Calculated properties

crystal, space group, theory, result
V2NbB3, P-3m1, r²SCAN, volume of the unit cell 63.55 Å³; number of formula units Z 1
RuAgO3, Fd-3m, PET-OMAD-S (machine-learned potential), volume of the unit cell 990.6 Å³; number of formula units Z 16; volume per atom 12.38 Å³
CsKPdC2, P3m1, LDA, volume of the unit cell (5 atoms) 124.6 Å³
MgZn5O6, R3, SevenNet-l3i5+D3(BJ) (machine-learned potential), volume of the unit cell (hexagonal axes) 436.0 Å³; number of atoms in the cell 36